Computed values

r²SCAN gives KTl3Mn2Cl9 (space group P-3m1) a magnetic Curie temperature of 197 K, a T_MFA of 453 K and a Weiss temperature θW of 453 K. r2SCAN+U+rVV10 predicts that Fr2I5Ni (space group I4mm, #107) has a magnetic Curie temperature of 82 K, a T_MFA of 104 K, a Weiss temperature θW of 104 K, a bandwidth of spin-wave excitations of 98 meV, a spin wave stiffness D of 561 meV Å² and an exchange stiffness parameter of 0.62 pJ/m. r2SCAN+U predicts that Co3Li4NiO16P4 (space group Pm, #6) has a magnetic Curie temperature of 24 K, a T_MFA of 34 K, a Weiss temperature θW of -31 K and a bandwidth of spin-wave excitations of 8.9 meV. r²SCAN gives F6KSi (space group R-3m, #166) a magnetic Curie temperature of 64 K, a T_MFA of 184 K, a Weiss temperature θW of 184 K and a bandwidth of spin-wave excitations of 910 meV. r²SCAN gives La2O6RhSr (space group P21/c, #14) a magnetic Curie temperature of 18 K, a T_MFA of 23 K, a Weiss temperature θW of 23 K, a bandwidth of spin-wave excitations of 22 meV, a spin wave stiffness D of 65 meV Å² and an exchange stiffness parameter of 0.18 pJ/m. r²SCAN gives Fe2GeLaSi (space group I4mm, #107) a magnetic Curie temperature of 693 K, a T_MFA of 1160 K, a Weiss temperature θW of 1160 K and a bandwidth of spin-wave excitations of 494 meV. r²SCAN gives Hf2Co3Ru (space group R-3m) a magnetic Curie temperature of 583 K, a T_MFA of 872 K, a Weiss temperature θW of 872 K and a bandwidth of spin-wave excitations of 507 meV. r²SCAN predicts that Cr4FeNb5 (space group P4/mmm, #123) has a magnetic Curie temperature of 504 K and a T_MFA of 628 K. r2SCAN+U gives CrO4V2 (space group I41/a, #88) a magnetic Curie temperature of 134 K, a T_MFA of 197 K, a Weiss temperature θW of 108 K, a bandwidth of spin-wave excitations of 101 meV, a spin wave stiffness D of 54 meV Å² and an exchange stiffness parameter of 2.3 pJ/m. r²SCAN gives ClNiO3Sr2 (space group P4/nmm, #129) a magnetic Curie temperature of 217 K, a T_MFA of 337 K, a Weiss temperature θW of 337 K and a bandwidth of spin-wave excitations of 261 meV. r²SCAN predicts that Cr5O18Sr9 (space group Cmc21, #36) has a magnetic Curie temperature of 71 K, a T_MFA of 166 K and a Weiss temperature θW of -105 K.